trigonal LaScPd2Si2 (P-3m1) by DFT (r2SCAN) => distance to the convex hull 0.0 meV per atom, energy of cohesion 5.26 eV per atom, D(EF) 0.37 per eV per atom, Sommerfeld constant without mass enhancement 5.16 mJ/(mol K²), mass density 6.48 g cm⁻³
orthorhombic NiRh2 (Cmcm) by DFT (r2SCAN) => distance to the convex hull 39 meV per atom, energy of cohesion 5.14 eV per atom, D(EF) 1.34 per eV per atom, Sommerfeld constant without mass enhancement 9.45 mJ/(mol K²), mass density 11.34 g cm⁻³
ZnNiTe (R3m) by r2SCAN+rVV10 => distance to the convex hull 73 meV per atom, energy of cohesion 3.31 eV per atom, D(EF) 0.56 per eV per atom, Sommerfeld constant without mass enhancement 3.93 mJ/(mol K²), mass density 7.18 g cm⁻³, heat of formation with spin-orbit effects included -0.278 eV per atom
monoclinic MnIr5 (Cm) by DFT (r2SCAN) => distance to the convex hull 60 meV per atom, energy of cohesion 6.60 eV per atom, D(EF) 0.95 per eV per atom, Sommerfeld constant without mass enhancement 13.44 mJ/(mol K²), mass density 19.94 g cm⁻³, heat of formation with spin-orbit effects included -0.123 eV per atom
tetragonal Ni2IrGa3 (P4/mmm) by DFT (r2SCAN) => distance to the convex hull 56 meV per atom, energy of cohesion 4.54 eV per atom, D(EF) 0.35 per eV per atom, Sommerfeld constant without mass enhancement 4.92 mJ/(mol K²), mass density 11.41 g cm⁻³, heat of formation with spin-orbit effects included -0.371 eV per atom
cubic La4MgIn12 (Im-3m) by DFT (r2SCAN) => distance to the convex hull 11 meV per atom, energy of cohesion 3.28 eV per atom, D(EF) 0.62 per eV per atom, Sommerfeld constant without mass enhancement 25.0 mJ/(mol K²), mass density 7.09 g cm⁻³
hexagonal Ta2RhAl3 (P6_3/mmc) by DFT (r2SCAN) => distance to the convex hull 0.0 meV per atom, energy of cohesion 5.98 eV per atom, D(EF) 0.56 per eV per atom, Sommerfeld constant without mass enhancement 7.98 mJ/(mol K²), mass density 9.93 g cm⁻³, heat of formation with spin-orbit effects included -0.629 eV per atom
BaMgCuGa (R3m) by DFT (r2SCAN) => distance to the convex hull 98 meV per atom, energy of cohesion 2.83 eV per atom, D(EF) 0.46 per eV per atom, Sommerfeld constant without mass enhancement 4.36 mJ/(mol K²), mass density 4.61 g cm⁻³
hexagonal PuRuSb (P-62m) by DFT (r2SCAN) => distance to the convex hull 86 meV per atom, energy of cohesion 4.62 eV per atom, D(EF) 0.83 per eV per atom, Sommerfeld constant without mass enhancement 5.85 mJ/(mol K²), mass density 12.2 g cm⁻³, heat of formation with spin-orbit effects included -0.615 eV per atom
Sr2Cu6Ge2P3 (I4/mmm) by DFT (r2SCAN) => distance to the convex hull 41 meV per atom, energy of cohesion 3.89 eV per atom, D(EF) 0.24 per eV per atom, Sommerfeld constant without mass enhancement 7.3 mJ/(mol K²), mass density 6.15 g cm⁻³
tetragonal BaRu4Sn6 (I-42m) by DFT (r2SCAN) => distance to the convex hull 38 meV per atom, energy of cohesion 4.50 eV per atom, D(EF) 0.53 per eV per atom, Sommerfeld constant without mass enhancement 13.8 mJ/(mol K²), mass density 8.61 g cm⁻³, heat of formation with spin-orbit effects included -0.245 eV per atom
VRh5Zn4 (P4/mmm) by DFT (r2SCAN) => distance to the convex hull 41 meV per atom, energy of cohesion 4.25 eV per atom, D(EF) 0.55 per eV per atom, Sommerfeld constant without mass enhancement 13.0 mJ/(mol K²), mass density 10.29 g cm⁻³
tetragonal La8PdPt5 (I-4) by DFT (r2SCAN) => distance to the convex hull 16 meV per atom, energy of cohesion 5.62 eV per atom, D(EF) 1.06 per eV per atom, Sommerfeld constant without mass enhancement 35.0 mJ/(mol K²), mass density 9.48 g cm⁻³, heat of formation with spin-orbit effects included -1.027 eV per atom
orthorhombic Ti3Nb3Al2 (Pmmm) by DFT (r2SCAN) => distance to the convex hull 30 meV per atom, energy of cohesion 5.33 eV per atom, D(EF) 0.78 per eV per atom, Sommerfeld constant without mass enhancement 14.72 mJ/(mol K²), mass density 5.84 g cm⁻³
triclinic Ni7RhPt2 (P-1) by DFT (r2SCAN) => distance to the convex hull 23 meV per atom, energy of cohesion 4.99 eV per atom, D(EF) 0.92 per eV per atom, Sommerfeld constant without mass enhancement 21.6 mJ/(mol K²), mass density 12.42 g cm⁻³, heat of formation with spin-orbit effects included -0.049 eV per atom
Ba8NiAu3 (C222) by DFT (r2SCAN) => distance to the convex hull 29 meV per atom, energy of cohesion 3.00 eV per atom, D(EF) 0.74 per eV per atom, Sommerfeld constant without mass enhancement 21.0 mJ/(mol K²), mass density 5.00 g cm⁻³, heat of formation with spin-orbit effects included -0.399 eV per atom